Computed values

At the r2SCAN+rVV10 with HSE06 band edges level, LaZn(110) [Pm-3m] deposited on GaSb(110) [F-43m] (remark: this method failed a lab check: a barrier's change between two metals on one substrate) shows an n-type Schottky barrier of 0.302 eV and a p-type Schottky barrier of 0.313 eV.
According to r2SCAN+rVV10, cubic Fr2AgAmCl6 (Fm-3m, no. 225) has an energy above hull (E_hull) of 0.0 meV/atom, a mass per unit volume of 5.35 g/cm³ and a heat of formation with spin-orbit effects included of -2.074 eV atom⁻¹.
At the PBEsol level, monoclinic Ba2V3O9 (P2_1, no. 4) shows a lowest optical phonon frequency at Γ (imaginary shown as negative) of 49.87 cm-1.
At the r2SCAN+rVV10 level, the Y3Ge4(001) [Cmcm]/Sb2S3(100) [Pnma] interface shows a shortest nearest-neighbour distance across the interface of 2.25 angstrom and an interface dipole of -1.19 eV.
At the r2SCAN+rVV10 level, monoclinic Ga2SbOCl7 (P2_1/m, no. 11) shows an abs(C_Q) for Sb of 422 MHz, a highest Sb NQR frequency of 118 MHz, an EFG tensor eigenvalue V_zz for O of -9.91 ×10²¹ V/m², an EFG asymmetry parameter η at the O site of 0.30, an abs(C_Q) for O of 6.13 MHz and a highest O NQR frequency of 1.81 MHz.
According to PBEsol, Mn-site Ru in tetragonal manganese distannide (MnSn2) (I4/mcm, no. 140) (25% Ru doping) has a mean density of states in a window of roughly ±0.4 eV centred on E_F of 0.555 states/eV per atom, a spin polarisation near the Fermi level of -24.73 %, a net μ_spin per cell of 7.091 μ_B and a maximum site-projected spin moment of 3.092 μ_B.
According to r2SCAN with HSE06 band edges, a vacant Zr site in tetragonal Hf2ZrPt4Sb4 (I-42m, no. 121) (growth conditions giving the lowest defect formation energy) (remark: further charges may be stable) has a midgap formation energy of 2.98 eV.
According to r2SCAN, a K–S defect pair (K_i–S_O) in α-quartz silicon dioxide (remark: S_O–K_i(+1) is lower with its parts further apart; the host may rearrange around S_O–K_i(-1)) has a (−1/+1) thermodynamic transition level above the valence band edge of 5.42 eV.
According to r2SCAN, monoclinic Dy2CuB8O16 (P2_1/c, no. 14) (at a temperature of 300 K) has a frequency at 50% cumulative lattice thermal conductivity of 72 cm-1 and a frequency at 90% cumulative lattice thermal conductivity of 352 cm-1.
At the r2SCAN with HSE06 band edges level, an O self-interstitial in monoclinic zinc pyroarsenate (Zn2As2O7) (C2/c, no. 15) (remark: further charges may be stable) shows a ZPL of the conduction-band-to-defect transition (initial charge state -1) of 2.02 eV, a relaxation energy for electron capture in charge state -1 of 1.43 eV, a mean phonon energy ħω for electron capture at q = -1 of 59 meV and a classical electron capture barrier for charge state -1 of 0.06 eV.
According to r2SCAN+U, orthorhombic CdNiSnO4 (Imma, no. 74) has a VB1–VB2 splitting in the spin channel of the VBM of 0.25 eV.
At the r2SCAN shifted to the HSE06 gap+SOC level, monoclinic Tl3ThCl7 (Cm, no. 8) shows an index of refraction along b at a wavelength of 589 nm of 2.01, a refractive index at 589 nm in a direction 22° from the a axis of 2.03 and a RI at 589 nm (42° from the c axis) of 2.04.
According to r2SCAN, hexagonal Ti4PN2S (P-6m2, no. 187) has a bulk elastic modulus of 200 GPa.
According to r2SCAN, trigonal La3Ga2AlO9 (P-3m1, no. 164) has an average Bader volume per La atom of 17.2 Å^3, an average Bader volume per Ga atom of 6.3 Å^3, an average Bader volume per Al atom of 3.0 Å^3 and an average Bader volume per O atom of 11.5 Å^3.
At the r2SCAN level, BaPd3Te2 (C2/m) shows a density of states at the Fermi level with spin-orbit coupling of 0.48 per eV per atom.
According to r2SCAN, Co6InAs4 (P-6m2) has a V/N of 13.2 Å³/atom.
According to r2SCAN, tetragonal Fe3AuAl4 (P4/mmm, no. 123) has a net spin moment with SOC of 1.88 μB per formula unit.
According to r2SCAN+rVV10 with HSE06 band edges, In-site Er in monoclinic Ba3In2P4 (C2/c, no. 15) (growth conditions giving the lowest defect formation energy) has a midgap formation energy of 0.77 eV.
According to r2SCAN, monoclinic Sc3Co2Sn4 (C2/m, no. 12) has an EFG tensor eigenvalue V_zz for Co of -2.23 ×10²¹ V/m², an EFG asymmetry parameter η at the Co site of 0.85, an abs(C_Q) for Co of 22.6 MHz and a highest Co NQR frequency of 4.47 MHz.
At the r2SCAN+rVV10 with HSE06 band edges level, a vacant Ge site in monoclinic Rb2GeS3 (C2/m, no. 12) shows a ZPL of the conduction-band-to-defect transition (initial charge state +1) of 2.56 eV, a relaxation energy for electron capture in charge state +1 of 0.81 eV, a luminescence band maximum for radiative capture of an electron by the defect with charge +1 of 1.75 eV and a full width at half maximum of the emission band at 300 K for electron capture at charge +1 of 0.51 eV.
At the r2SCAN level, monoclinic CrCo (Cm, no. 8) shows a DOS at the Fermi level of 1.11 per eV per atom.
According to r2SCAN, Ag6Au2Zn (C2/m) has an ε″ (interband, 3 eV) of 3.8 and an ε″ (interband, 5 eV) of 3.8.
According to r2SCAN, orthorhombic In3NbO4 (Imm2, no. 44) has a lowest optical phonon frequency at Γ (imaginary shown as negative) of 41.02 cm-1, a relative permittivity ε_r (electronic contribution, averaged over directions) of 7.371 and a n_avg (long-wavelength limit, mean over directions) of 2.715.
At the r2SCAN+SOC level, electrons in HoAuSn (F-43m) (remark: The undoped crystal's own electrons and holes change the coefficient by 10 μV/K or more up to 10²⁰ per cm³ at 300 K, up to 10²⁰ at 600 K and up to 10²⁰ at 900 K, and the second set's often at heavier doping and lower temperature too. Those values hang on the overlap, and on giving electrons and holes the same relaxation time. r2SCAN can close a real gap. In the DFT code and without spin-orbit coupling, HSE06 gives these bands a gap of 0.21 eV) shows a S (600 K, doping 1e+18 cm⁻³) of -42 μV K⁻¹, a S (600 K, doping 1e+19 cm⁻³) of -50 μV K⁻¹, a S (600 K, doping 1e+20 cm⁻³) of -106 μV K⁻¹ and a S (600 K, doping 1e+21 cm⁻³) of -67 μV K⁻¹.
According to rev-vdW-DF2, monoclinic silver metaborate (AgBO2) (C2/c, no. 15) has a lowest optical phonon frequency at Γ (imaginary shown as negative) of 93.93 cm-1, an average κ_L at 300 K of 17.56 W/m-K and a directionally averaged lattice thermal conductivity at 300 K without isotope scattering of 17.83 W/m-K.
According to PBE0, an O–Mg defect pair (O_N–Mg_Al) in wurtzite aluminum nitride (P6_3mc, no. 186) has a (0/+1) thermodynamic transition level above the valence band edge of 0.46 eV.
According to r2SCAN, orthorhombic YTaIr (Imma, no. 74) has a second-order elastic constant C44 of 68.2 GPa, a second-order elastic constant C55 of 75.2 GPa and a second-order elastic constant C66 of 64.5 GPa.
According to r2SCAN, orthorhombic CrRuAs (Pnma, no. 62) has a mean net atomic charge of Cr from Bader analysis of 0.95 e, a mean net atomic charge of Ru from Bader analysis of -0.42 e and a mean net atomic charge of As from Bader analysis of -0.53 e.
According to r2SCAN, monoclinic CaZn2Sn2 (P2_1/m, no. 11) has a ratio of absorption cross-section to particle volume for a small sphere suspended in water at wavelengths of 400 to 700 nm of 9.4 μm²/μm³ and a ratio of absorption cross-section to particle volume for a small sphere suspended in water at wavelengths of 700 to 1350 nm of 4.9 μm²/μm³.
According to r2SCAN, monoclinic Ti6Nb2Al (C2/m, no. 12) has an average Bader volume per Ti atom of 14.5 Å^3, an average Bader volume per Nb atom of 24.4 Å^3 and an average Bader volume per Al atom of 18.8 Å^3.
At the r2SCAN level, tetragonal Ca2YPt7P3 (I-4m2, no. 119) shows a calculated band-gap energy (incl. SOC) of 0.00 eV.
At the r2SCAN+rVV10 level, C8H7N3O3 (Cc) shows an electron effective mass for density of states calculations of 16 m_e, a conduction band effective density of states N_c at 300 K of 1.6e+21 cm^-3, a splitting between the lowest and second-lowest conduction bands of 0.00 eV, an effective mass of holes of 3.6 m_e, an effective hole mass for density of states calculations of 4.9 m_e and an effective density of states in the valence band at 300 K of 2.7e+20 cm^-3.